- LaScSi4 (space group Pbam): r2SCAN lightness in the CIE L*a*b* color space 82, a* (CIELAB colour) 0.00, b* 5, CIELAB chroma C* 5
- hexagonal Ge3Nb5: r2SCAN occupation n_4d per Nb atom 4.3, centroid of the occupied Nb 4d PDOS (EF = 0) -2.35 eV, occupation n_4s per Ge atom 1.2, centroid of the occupied Ge 4s PDOS (EF = 0) -9.60 eV, occupation n_4p per Ge atom 2.8, centroid of the occupied Ge 4p PDOS (EF = 0) -3.63 eV
- AlMoW2 (space group Ama2): r2SCAN resistivity–mean free path product along the worst axis 14.5 ×10⁻¹⁶ Ω m²
- C18H30Cl2O2P2PtS2 (space group P-1): r²SCAN + spin-orbit coupling r2SCAN band gap with spin-orbit coupling 3.05 eV
- amorphous La0.61Al0.39O1.186N0.209: r²SCAN+rVV10 (remark: a learned potential made the glass) mean Born charge of Al 2.57 e, mean Born charge of La 3.99 e, mean Born charge of N -2.81 e, mean Born charge of O -2.40 e
- AgAuIn4 (space group P4/mmm): r2SCAN absorption cross section per particle volume (C_abs/V) for a small sphere immersed in water, 400 to 700 nm 7.4 μm²/μm³, absorption cross section per particle volume (C_abs/V) for a small sphere immersed in water, 700 to 1350 nm 3.6 μm²/μm³
- BeHgCd2S4 (space group R3m): B3LYP (remark: without LO-TO splitting) highest-frequency Γ mode without LO–TO splitting 604 cm^-1
- Hf3Pd4Sc (space group Pm): r2SCAN (remark: metallic, and in good metals electrons carry most of the heat) Pugh's ductility index (B/G) 4.65, longitudinal speed of sound 4.05 km/s, transverse elastic wave velocity vt 1.66 km/s, mean sound speed 1.87 km/s, Debye temperature 211 K, glass limit of κ_lat 0.58 W/m·K